Calculated properties

PET-OMAD-S (machine-learned potential) gives rock-salt CdS [Fm-3m] a unit cell volume of 157.8 Å³ and a number of atoms in the cell of 8. r2SCAN meta-GGA predicts that CaMgAl4 [P63mc] has a unit cell volume of 238.2 Å³ and a number of atoms in the cell of 12. HSE06 hybrid DFT gives C40 TaSi<sub>2</sub> a volume of the unit cell (9 atoms) of 129.4 Å³. rVV10 gives TlI [P2<sub>1</sub>/m, No. 11] a unit cell volume of 157.9 Å³, a number of formula units Z of 2 and a volume per atom of 39.48 Å³. DFT (PBEsol) predicts that AgV<sub>3</sub>S<sub>6</sub> [R-3, No. 148] has a volume of the unit cell (hexagonal axes, Z = 3) of 521.5 Å³. HSE03 predicts that FeTaScGe<sub>2</sub> [C2/m, No. 12] has a unit cell volume of 312.5 Å³ and a number of atoms in the cell of 20. DFT (PBEsol) predicts that LiMgAu2 [Cmmm] (remark: doubtful: it relaxed to a cell whose proportions differ from the given one's by over 8%) has a cell volume (8 atoms) of 126.7 Å³ and a volume per atom of 15.83 Å³. r2SCAN+U predicts that KCoSnO4 [P2/c] has a unit-cell volume (14 atoms) of 198.0 Å³ and a volume per atom of 14.14 Å³. r2SCAN+rVV10 gives ZrCrSe<sub>3</sub>F [Pnma, No. 62] a unit cell volume (48 atoms) of 998.4 Å³ and a volume per atom of 20.80 Å³. PET-OMat-S (machine-learned potential) gives Co<sub>2</sub>FeAl [P4/mmm, No. 123] a unit cell volume of 46.20 Å³, a number of formula units Z of 1 and a volume per atom of 11.55 Å³. r2SCAN+rVV10 predicts that AlO(NO3) [Cmme] has a unit cell volume of 249.6 Å³ and a number of formula units Z of 4. PBE+U gives Bi<sub>3</sub>CrGd [Pbcm, No. 57] a unit cell volume (Z = 4) of 545.8 Å³. r2SCAN meta-GGA predicts that CoIrCaSi<sub>2</sub> [I-4m2, No. 119] has a unit cell volume of 158.0 Å³, a number of atoms in the cell of 10 and a volume per atom of 15.80 Å³. r2SCAN+rVV10 gives SrBaSb<sub>3</sub> [Imm2, No. 44] a cell volume V of 340.7 Å³ and a number of formula units Z of 2. revTPSS predicts that RuMnTi<sub>2</sub> [Fm-3m, No. 225] has a cell volume V (Z = 4) of 216.7 Å³. optB88-vdW gives LuScHf2Ge8 [Cm] a volume of the conventional unit cell (24 atoms) of 461.4 Å³. DFT (PBEsol) predicts that orthorhombic Cd2Zn2SSeTe2 [Pmm2] has a unit cell volume of 215.1 Å³ and a number of formula units Z of 1. PET-OMAD-S (machine-learned potential) gives Ga<sub>2</sub>InSc<sub>2</sub>Al<sub>2</sub>N<sub>7</sub> [Imm2, No. 44] a conventional cell volume of 284.4 Å³ and a number of formula units Z of 2. r2SCAN meta-GGA gives Ga2NP [P3m1] a cell volume of 124.7 Å³ and a number of formula units Z of 2. PET-OMAD-S (machine-learned potential) predicts that InAl2SbAs2 [P3m1] has a unit cell volume of 160.2 Å³, a number of formula units Z of 1 and a volume per atom of 26.70 Å³. r2SCAN meta-GGA gives double perovskite WMgBa<sub>2</sub>O<sub>6</sub> a unit cell volume (Z = 4) of 534.3 Å³ and a volume per atom of 13.36 Å³. DFT (PBEsol) predicts that InGaAl2N4 [R-3m] has a cell volume V (hexagonal axes) of 231.2 Å³ and a number of atoms in the cell of 24. HSE06 hybrid DFT predicts that ordered Mg<sub>0.4</sub>Cd<sub>0.6</sub>S<sub>0.8</sub>Se<sub>0.2</sub> [R3m, No. 160] has a volume of the unit cell (hexagonal axes, 30 atoms) of 751.0 Å³. DFT (PBE) gives Al<sub>3</sub>PtCoNi [P4mm, No. 99] a cell volume (Z = 1) of 76.87 Å³. WC predicts that In<sub>4</sub>P<sub>3</sub>As [Pm, No. 6] has a unit-cell volume of 211.4 Å³ and a number of formula units Z of 1. r2SCAN+U predicts that ReFeF<sub>7</sub> [Cm, No. 8] has a unit cell volume (Z = 2) of 256.3 Å³. PET-OMat-S (machine-learned potential) gives tetragonal Nd2NiO4 [I4/mmm] a volume of the conventional unit cell (14 atoms) of 195.5 Å³. HSE06 hybrid DFT gives NiHfP [P6<sub>3</sub>/mmc, No. 194] a unit cell volume (Z = 2) of 85.86 Å³. r2SCAN meta-GGA gives L10 ZnPt [P4/mmm, No. 123] a conventional cell volume (Z = 1) of 28.30 Å³. MACE-MPA-0 (machine-learned potential) gives LaInGeN2O2 [P3m1] a cell volume of 116.2 Å³, a number of atoms in the cell of 7 and a volume per atom of 16.60 Å³. DFT-LDA predicts that Si<sub>2</sub>I [R-3m, No. 166] has a conventional cell volume (hexagonal axes) of 460.0 Å³ and a number of formula units Z of 6. DFT (PBE) gives Ni<sub>3</sub>IrSi<sub>8</sub> [Cmmm, No. 65] a cell volume (Z = 2) of 335.7 Å³ and a volume per atom of 13.99 Å³.